First-principles data

Q: What does r2SCAN meta-GGA give for cubic TaCoRuSn (F4̄3m)?
A: The magnetisation is 0.38 T.

Q: What does r2SCAN meta-GGA give for orthorhombic MoCoNi₁₄ (Amm2)?
A: The magnetisation is 0.64 T and the spin polarisation at Fermi level is -66 %.

Q: What does r2SCAN meta-GGA give for Ca2PuTiN4 (P2/m)?
A: The magnetisation is 0.44 T and the spin polarisation at Fermi level is 84 %.

Task: estimate the r2SCAN+U result for LiFeCr4O8 (F-43m).
Answer: magnetisation 0.082 T
In the lab, Li0.5Fe0.5Cr2O4 (alloy, spinel, F-43m) shows a saturation moment per atom of 0.0143 μB (0 K).

Task: estimate the r2SCAN+U+rVV10 result for triclinic Mo(SO₄)₂ (P1̄).
Answer: magnetisation 0.16 T

Q: What does r2SCAN meta-GGA give for Y2Ni (C2/m)?
A: The magnetisation is 0.086 T and the spin polarisation at Fermi level is 27 %.

Task: estimate the r2SCAN meta-GGA result for trigonal NaLiRhCl₆ (P3̄1c).
Answer: magnetisation 0.058 T and spin polarisation at Fermi level -100 %

Q: What does r2SCAN+U give for triclinic NbV₅(PO₄)₆ (P1)?
A: The magnetisation is 0.052 T.

Q: What does r2SCAN+rVV10 give for triclinic C₁₁H₉Br₃Cu₂N₂O₂ (P1̄)?
A: The magnetisation is 0.066 T.

Q: What does r2SCAN+U give for tetragonal Cr₂ReO₆ (P4₂/mnm)?
A: The magnetisation is 0.88 T.

Task: estimate the r2SCAN meta-GGA result for monoclinic V₂Pd₈Pt (C2/m).
Answer: magnetisation 0.23 T and spin polarisation at Fermi level 35 %

Q: What does r2SCAN meta-GGA give for NaCeAu2P2 (P-3m1)?
A: The magnetisation is 0.095 T and the spin polarisation at Fermi level is 11 %.

Task: estimate the r2SCAN meta-GGA result for hexagonal V₅Ge₃ (P6₃/mcm).
Answer: magnetisation 0.17 T and spin polarisation at Fermi level 20 %

Task: estimate the r2SCAN meta-GGA result for monoclinic FeCo₂Ni₃ (P2₁/m).
Answer: magnetisation 1.54 T and spin polarisation at Fermi level -69 %

Task: estimate the r2SCAN+rVV10 result for monoclinic Ba₆S₅ (C2/m).
Answer: magnetisation 0.028 T and spin polarisation at Fermi level -17 %

Q: What does r2SCAN meta-GGA give for hexagonal Nb₂CrFe₃ (P6₃/mmc)?
A: The magnetisation is 0.12 T and the spin polarisation at Fermi level is 32 %.

Task: estimate the r2SCAN meta-GGA result for Y3FeCo6Ni2 (R-3m).
Answer: magnetisation 0.73 T and spin polarisation at Fermi level -48 %

Q: What does r2SCAN meta-GGA give for cubic Rb₄KPu₃O₁₂ (Im3̄m)?
A: The magnetisation is 0.10 T.

Task: estimate the r2SCAN meta-GGA result for cubic Ba₂GdPaO₆ (Fm3̄m).
Answer: magnetisation 0.47 T

Task: estimate the r2SCAN+rVV10 result for rhombohedral RbK₂PuI₆ (R3).
Answer: magnetisation 0.12 T

Task: estimate the r2SCAN meta-GGA result for Cu₁₃CrGe₃S₁₆ colusite.
Answer: magnetisation 0.013 T and spin polarisation at Fermi level -7 %

Task: estimate the r2SCAN+U result for monoclinic La₁₅Ni₈O₃₂ (Cm).
Answer: magnetisation 0.20 T and spin polarisation at Fermi level 100 %

Task: estimate the r2SCAN meta-GGA result for monoclinic ScCo₃P₂ (C2/m).
Answer: magnetisation 0.015 T and spin polarisation at Fermi level 9 %

Task: estimate the r2SCAN+U result for triclinic Fe₇W(PO₄)₁₂ (P1).
Answer: magnetisation 0.13 T and spin polarisation at Fermi level -90 %